crystal, symmetry, system, functional, result
Sc2Pd2GaAl3, Cm, -, r2SCAN meta-GGA, elastic constant (C46) 1.7 GPa
CaCo2GeP, I4mm, in the SrCo2GeP lattice, DFT (PBEsol), "density of states within about 0.2 eV of the Fermi level 0.546 states/eV per atom; Drude plasma energy (mean over directions) 3.628 eV; Drude plasma energy (in the basal plane) 3.499 eV; Drude plasma energy (along c) 3.872 eV; resistivity times mean free path, ρλ (mean over directions) 15.81 10⁻¹⁶ Ω m²; resistivity times mean free path, ρλ (in the basal plane) 16.23 10⁻¹⁶ Ω m²"